First-principles data

Crystal; Space group; Case; expt.; Functional; Remark; Result
strontium chromium nitride Sr2CrN3; P-1; S dopant on a N site, site 2i at 0.13 0.35 0.74; -; r2SCAN with HSE06 band edges; -; "ε(+/0) − Ev 0.89 eV; Ec − ε(+/0) 1.06 eV"
hexagonal diamond elemental silicon; -; Li at an interstitial site; Si (Fd-3m): defect level below the conduction band = 0.029 eV (for Li, donor, interstitial, ion-implanted, annealed 410 C), defect level below the conduction band = 0.034 eV (for Li, donor, interstitial); r2SCAN with HSE06 band edges; -; "ε(+/0) − Ev 0.94 eV; Ec − ε(+/0) 0.03 eV"
indium aluminum nitride In2AlN3; Cmc21; Al vacancy; -; r2SCAN with HSE06 band edges; further charges may be stable; "ε(3+/2+) − Ev 1.11 eV; Ec − ε(3+/2+) 0.95 eV; ε(2+/+) − Ev 1.50 eV; Ec − ε(2+/+) 0.56 eV; ε(+/−) − Ev 1.97 eV; Ec − ε(+/−) 0.09 eV"
strontium copper zinc oxide Sr9Cu2Zn4O14; C2/m; Cu-on-Zn antisite defect, site 4i at 0.4 0 0.46; -; DD-RSH-CAM; further charges may be stable; "ε(0/−) − Ev 4.13 eV; Ec − ε(0/−) 0.66 eV"
strontium beryllium nitride SrBe2N2; I4/mcm; Be self-interstitial; -; r2SCAN with HSE06 band edges; further charges may be stable; "ε(2+/+) − Ev 2.56 eV; Ec − ε(2+/+) 0.51 eV"
dilithium peroxide (Li2O2); C2/m; Li vacancy; -; r2SCAN with HSE06 band edges; further charges may be stable; "ε(0/−) − Ev 2.06 eV; Ec − ε(0/−) 2.85 eV"
octalithium plumbate (Li8PbO6); R-3; Cr dopant on a Li site, site 18f at 0.02 0.37 0.88; -; r2SCAN with HSE06 band edges; further charges may be stable; "ε(4+/3+) − Ev 0.51 eV; Ec − ε(4+/3+) 3.57 eV; ε(3+/2+) − Ev 2.45 eV; Ec − ε(3+/2+) 1.63 eV; ε(2+/+) − Ev 2.68 eV; Ec − ε(2+/+) 1.40 eV"
lithium orthothioborate (Li3BS3); Pnma; P dopant on a S site, site 4c at 0.3 0.25 0.16; -; DFT-HSE06; -; "ε(2+/+) − Ev 0.45 eV; Ec − ε(2+/+) 3.68 eV; ε(+/0) − Ev 1.41 eV; Ec − ε(+/0) 2.73 eV; ε(0/−) − Ev 2.09 eV; Ec − ε(0/−) 2.05 eV"
C8H8Cu2N8; P21/c; Si dopant on a N site, site 4e at 0.32 0.04 0.6; -; DFT-HSE06; -; "ε(+/0) − Ev 0.89 eV; Ec − ε(+/0) 3.20 eV; ε(0/−) − Ev 2.13 eV; Ec − ε(0/−) 1.96 eV"
RbBe2P3O10; C2/c; Cu on Be's site; -; DFT-HSE06; -; "ε(+/0) − Ev 0.34 eV; Ec − ε(+/0) 7.25 eV; ε(0/−) − Ev 4.41 eV; Ec − ε(0/−) 3.19 eV"
hafnium dioxide (HfO2); P42/nmc; Ni dopant on a Hf site; -; r2SCAN with HSE06 band edges; further charges may be stable; "ε(2+/−) − Ev 1.49 eV; Ec − ε(2+/−) 4.88 eV"
ordered MoSe0.5S1.5; P3m1; H at an interstitial site; -; r2SCAN+rVV10 with HSE06 band edges; -; "ε(+/0) − Ev 1.10 eV; Ec − ε(+/0) 0.07 eV"
perovskite potassium trifluoromagnesate; -; vanadium dopant on a Mg site; -; DFT-HSE06; -; "ε(2+/+) − Ev 2.02 eV; Ec − ε(2+/+) 7.58 eV; ε(+/0) − Ev 5.22 eV; Ec − ε(+/0) 4.38 eV"
rocksalt calcium monosulfide; -; Li at an interstitial site; -; DFT-HSE06; -; "ε(+/0) − Ev 3.37 eV; Ec − ε(+/0) 0.05 eV"
ordered Mg0.25Cd0.75Te; Amm2; Cd-on-Te antisite defect, site 4d at 0 0.25 0.88; -; r2SCAN+rVV10 with HSE06 band edges; further charges may be stable; "ε(2+/0) − Ev 0.97 eV; Ec − ε(2+/0) 0.94 eV; ε(0/−) − Ev 1.77 eV; Ec − ε(0/−) 0.15 eV"
yttrium cyanamide (Y2(CN2)3); R-3c; N vacancy; -; DFT-HSE06; -; "ε(2−/3−) − Ev 5.20 eV; Ec − ε(2−/3−) 0.03 eV"
Ag2SiSe3; P21/c; Pm dopant on an Ag site, site 4e at 0.27 0.54 0.76; -; DFT-HSE06; "further charges may be stable; 4f levels left out"; "ε(2+/0) − Ev 1.47 eV; Ec − ε(2+/0) 0.21 eV"
NbSeCl3; P2/c; O dopant on a Cl site, site 4g at 0.25 0.05 0.8; -; r2SCAN+rVV10 with HSE06 band edges; -; "ε(+/0) − Ev 0.21 eV; Ec − ε(+/0) 1.60 eV; ε(0/−) − Ev 1.17 eV; Ec − ε(0/−) 0.65 eV"
RbPt2S3; R-3m; Pt vacancy, site 9e at 0.5 0 0; -; DFT-HSE06; further charges may be stable; "ε(2+/0) − Ev 0.59 eV; Ec − ε(2+/0) 1.58 eV; ε(0/2−) − Ev 1.22 eV; Ec − ε(0/2−) 0.95 eV"
pyrochlore scandium pyrosilicate; Fd-3m; O vacancy, site 48f at 0.43 0.12 0.12; -; DD-RSH-CAM; further charges may be stable; "ε(2+/+) − Ev 5.08 eV; Ec − ε(2+/+) 2.17 eV; ε(+/0) − Ev 5.11 eV; Ec − ε(+/0) 2.14 eV"
orthorhombic magnesium tin nitride; -; Er dopant on a Mg site; -; DFT-HSE06; 4f levels left out; "ε(+/0) − Ev 2.24 eV; Ec − ε(+/0) 0.03 eV"
rubidium gallium chromium oxide RbGaCr2O8; C2/m; Rb vacancy; -; DFT-HSE06; -; "ε(2+/+) − Ev 0.42 eV; Ec − ε(2+/+) 3.35 eV; ε(+/−) − Ev 1.17 eV; Ec − ε(+/−) 2.60 eV"
ordered Mg0.125Cd0.875Te; F-43m; H at an interstitial site; -; r2SCAN+rVV10 with HSE06 band edges; -; "ε(+/−) − Ev 1.06 eV; Ec − ε(+/−) 0.69 eV"
calcium titanium oxide Ca2TiO4; Pnma; O self-interstitial; -; DFT-HSE06; -; "ε(+/0) − Ev 0.85 eV; Ec − ε(+/0) 4.98 eV; ε(0/−) − Ev 2.70 eV; Ec − ε(0/−) 3.13 eV; ε(−/2−) − Ev 3.02 eV; Ec − ε(−/2−) 2.81 eV"
calcium indium phosphide Ca3InP3; Pnma; In self-interstitial; -; DFT-HSE06; -; "ε(3+/2+) − Ev 1.08 eV; Ec − ε(3+/2+) 0.60 eV; ε(2+/+) − Ev 1.09 eV; Ec − ε(2+/+) 0.59 eV; ε(2−/3−) − Ev 1.54 eV; Ec − ε(2−/3−) 0.14 eV"
titanium tin oxide TiSnO4; Cm; O vacancy, site 2a at 0.12 0 0.78; -; r2SCAN with HSE06 band edges; further charges may be stable; "ε(2+/+) − Ev 3.19 eV; Ec − ε(2+/+) 0.48 eV"
t-zirconium oxide; -; Mo dopant on a Zr site; -; DD-RSH-CAM; -; "ε(−/2−) − Ev 5.96 eV; Ec − ε(−/2−) 0.70 eV"
germanium disulphide (GeS2); P42/nmc; F dopant on a S site; -; DFT-HSE06; -; "ε(+/0) − Ev 0.98 eV; Ec − ε(+/0) 1.28 eV; ε(0/−) − Ev 1.40 eV; Ec − ε(0/−) 0.86 eV"
cadmium(II) selenide (CdSe); P63mc; Cd-on-Se antisite defect, site 2b at 1/3 2/3 0.44; -; r2SCAN+rVV10 with HSE06 band edges; further charges may be stable; "ε(2+/0) − Ev 1.26 eV; Ec − ε(2+/0) 0.29 eV"
lanthanum copper antimonide La3Cu3Sb4; I-43d; Zr dopant on a La site; -; DFT-HSE06; -; "ε(+/0) − Ev 0.54 eV; Ec − ε(+/0) 0.00 eV"
Al3O3N; R-3m; H at an interstitial site; -; DFT-HSE06; -; "ε(+/−) − Ev 3.51 eV; Ec − ε(+/−) 2.34 eV"
Sr2ScTaO6; P21/c; interstitial H; -; DFT-HSE06; -; "ε(+/−) − Ev 4.22 eV; Ec − ε(+/−) 0.88 eV"